DFT results

formula, space group, system, method, result
NiSr2O2F2, I4/mmm, -, MACE-MPA-0 (machine-learned potential), lowest optical phonon at the zone centre (negative if imaginary) 100.7 cm⁻¹
InGa3P3Sb, Pm, -, r2SCAN meta-GGA, lowest optical phonon at the zone centre (negative if imaginary) 49.17 cm⁻¹
ordered Na0.5Li0.5SnBr3, R3, -, GGA-PBEsol, lowest optical phonon at the zone centre (negative if imaginary) 39.60 cm⁻¹; mean electronic relative permittivity 4.843; long-wavelength refractive index (mean over directions) 2.201
ordered Sn0.75Ge0.25O2, P-4m2, +1% equibiaxial strain in (110), GGA-PBEsol, lowest optical phonon at the zone centre (negative if imaginary) 53.73 cm⁻¹; mean electronic relative permittivity 4.325; long-wavelength refractive index (mean over directions) 2.080
ordered Sr0.5Ba0.5Br, R-3m, -, r2SCAN meta-GGA, lowest optical phonon at the zone centre (negative if imaginary) 29.45 cm⁻¹
D03 WTa3, Fm-3m, -, SOGGA, lowest optical phonon at the zone centre (negative if imaginary) 151.7 cm⁻¹
SrAg4As2, R-3m, -, r2SCAN meta-GGA, lowest optical phonon at the zone centre (negative if imaginary) 39.87 cm⁻¹
AlCu4Ti, F-43m, -, PET-MAD-S 1.6 (machine-learned potential), lowest optical phonon at the zone centre (negative if imaginary) 96.68 cm⁻¹